DFT results

At the LAK level, CsBaBr₃ (space group Pnma) shows a cell volume of 833.3 Å³ and a number of formula units Z of 4. According to HSE06, RaFAt (space group P4/nmm) has a cell volume (6 atoms) of 200.4 Å³. At the LDA level, BaCaZnTe3 (space group Cmcm) shows a cell volume (Z = 4) of 723.9 Å³. According to HSE06, In3GaP4 (space group Pm) has a cell volume of 194.3 Å³ and a number of formula units Z of 1. According to r2SCAN, InS (space group Pnnm) has a cell volume (Z = 4) of 198.8 Å³ and a volume per atom of 24.85 Å³. According to PBE+D3, LiFePO4 (space group Pnma) (remark: D3 may have made this false) has a cell volume of 292.0 Å³ and a number of formula units Z of 4. According to SCAN+rVV10, LiN₃ (space group R3̄m) has a cell volume (hexagonal axes) of 126.1 Å³ and a number of atoms in the cell of 12. At the PBEsol level, TaCu₂Al₃ (space group P4mm) shows a cell volume of 86.61 Å³ and a number of formula units Z of 1. According to r2SCAN, DyTaN₂Se (space group P3m1) has a cell volume (Z = 1) of 78.00 Å³. According to r2SCAN, BaTi₆O₁₃ (space group P1̄) has a cell volume of 534.4 Å³ and a number of formula units Z of 2. According to PBEsol, KClF₂ (space group C2/m) has a cell volume (Z = 2) of 177.3 Å³. At the r²SCAN+U level, CuZnIrO₄ (space group Imma) shows a cell volume (28 atoms) of 310.8 Å³. According to MS1, NaH (space group R3m) has a cell volume (hexagonal axes) of 166.5 Å³, a number of formula units Z of 6 and a volume per atom of 13.87 Å³. According to r²SCAN+rVV10, C₂₄H₂₁F₂NO₃ (space group P1) has a cell volume of 463.1 Å³, a number of formula units Z of 1 and a volume per atom of 9.080 Å³. At the vdW-DF3-opt2 level, ZnInGa (space group P4/nmm) shows a cell volume of 120.8 Å³, a number of formula units Z of 2 and a volume per atom of 20.13 Å³. According to r2SCAN, Ho₃NiGe₂ (space group Pnma) has a cell volume of 520.6 Å³ and a number of atoms in the cell of 24. According to r2SCAN, TiGaAl₄ (space group Cmc2₁) has a cell volume of 379.9 Å³ and a number of atoms in the cell of 24. According to r²SCAN-L, Mg₃Pd₄Ga₂ (space group P3̄m1) has a cell volume (9 atoms) of 140.1 Å³. According to SevenNet-0+D3(BJ) (machine-learned potential), TiSiCO₆ (space group P2) has a cell volume (Z = 1) of 121.8 Å³. At the HSE06 level, MgCdZn₂Se₃S (space group Cm) shows a cell volume of 390.9 Å³ and a number of formula units Z of 2. According to PBEsol, MgCo₂As₂ (space group Fmmm) has a cell volume (20 atoms) of 295.4 Å³. At the r2SCAN level, LuFeCo (space group P4₁22) shows a cell volume of 183.0 Å³ and a number of formula units Z of 4. At the r²SCAN+U level, FeRhO₃ (space group R3c) shows a cell volume (hexagonal axes, 30 atoms) of 311.7 Å³. According to r2SCAN, LiAg₃In₄Te₈ (space group P4̄) has a cell volume (Z = 1) of 542.4 Å³ and a volume per atom of 33.90 Å³.